Calculations on trigonal TiV2CN2 [P-3m1] with r2SCAN meta-GGA yield a volume of the unit cell of 54.06 Å³ and a number of formula units Z of 1. Calculations on monoclinic In4STe5 [C2/m] with DFT (PBEsol) yield a volume of the unit cell (20 atoms) of 571.2 Å³. With DFT-LDA, we obtain for FeB-type TiSi a volume of the unit cell (8 atoms) of 113.7 Å³. With EAM (force field), we obtain for orthorhombic intermetallic NiAg3Cu4 [Pmm2] a volume of the unit cell (Z = 1) of 113.3 Å³ and a volume per atom of 14.16 Å³.